[r2SCAN+rVV10] Pm-3m RuAl(100) on P-3m1 SiTe2(01-11): work of separation = 4.53 J/m², shortest distance across = 2.28 Å, contact potential = -0.14 eV
[DFT-r2SCAN] TaZn2Ga in No. 123: field gradient Vzz (Ta) = -3.58 ×10²¹ V/m², field gradient's asymmetry (Ta) = 0.00, quadrupole coupling size (Ta) = 275 MHz, highest NQR line (Ta) = 58.8 MHz, field gradient Vzz (Zn) = 6.40 ×10²¹ V/m², field gradient's asymmetry (Zn) = 0.40